Computed values

Crystal & Space group & Functional & Result \\
\hline
Zn$_{2}$Mn$_{3}$Ge$_{5}$ & Cmcm & r²SCAN & maximum atomic magnetic moment μ$_{max}$ 3.63 μ_B; energy by which FM order is favored over the best competing order -82 meV per magnetic atom \\
GeSeTe & C2/m & r2SCAN+rVV10 & mean distance d$_{avg}$ of the 6 nearest atoms from the Ge site 2.789 Å \\